{"compound": "CsCl-type ScAg", "method": "optB86b-vdW", "volume of the unit cell (Z = 1) [Å³]": 39.28, "volume per atom [Å³]": 19.64}
{"compound": "Li3In3Sn2Si", "space_group": "Cc", "method": "r2SCAN", "volume of the unit cell (36 atoms) [Å³]": 845.3}
{"compound": "Sr2RhIrSn4", "space_group": "Amm2", "method": "r2SCAN", "volume of the unit cell [Å³]": 390.7, "number of atoms in the cell": 16}
{"compound": "Rb2UTa3O12", "space_group": "R-3m", "method": "r2SCAN", "volume of the unit cell (hexagonal axes) [Å³]": 903.4, "number of atoms in the cell": 54}
{"compound": "Ir2CoRuSi2", "space_group": "P3m1", "method": "PBEsol", "volume of the unit cell (12 atoms) [Å³]": 152.6}
{"compound": "Sn5SSeTe3", "space_group": "Cm", "method": "PET-MAD-S 1.6 (machine-learned potential)", "volume of the unit cell [Å³]": 609.3, "number of formula units Z": 2}
{"compound": "LaGa2N3", "space_group": "P-3m1", "method": "PBEsol", "volume of the unit cell [Å³]": 72.11, "number of atoms in the cell": 6}
{"compound": "InAlN2", "space_group": "P3m1", "method": "SevenNet-l3i5+D3(BJ) (machine-learned potential)", "volume of the unit cell [Å³]": 52.04, "number of formula units Z": 1, "volume per atom [Å³]": 13.01}
{"compound": "TiRuSi", "space_group": "P-62m", "method": "PBEsol", "volume of the unit cell [Å³]": 126.1, "number of formula units Z": 3}
{"compound": "PtLi5", "space_group": "C2/m", "method": "PBEsol", "volume of the unit cell [Å³]": 190.9, "number of formula units Z": 2, "volume per atom [Å³]": 15.91}
{"compound": "SrCaNBr", "space_group": "R-3m", "method": "LDA", "volume of the unit cell (hexagonal axes, Z = 6) [Å³]": 503.1}
{"compound": "Si2O3Br2", "space_group": "R3", "method": "r2SCAN", "volume of the unit cell (hexagonal axes, Z = 6) [Å³]": 899.2, "volume per atom [Å³]": 21.41}
{"compound": "Sc2InYN4", "space_group": "P4/mmm", "method": "PBEsol", "volume of the unit cell [Å³]": 99.26, "number of atoms in the cell": 8}
{"compound": "Sr2NiF6", "space_group": "P-3m1", "method": "PBEsol", "volume of the unit cell [Å³]": 111.8, "number of atoms in the cell": 9}
{"compound": "Dy8CP6", "space_group": "Fm-3m", "method": "r2SCAN", "volume of the unit cell (Z = 4) [Å³]": 1403}
{"compound": "BiScO3", "space_group": "I4/mcm", "method": "r2SCAN", "volume of the unit cell [Å³]": 259.8, "number of formula units Z": 4}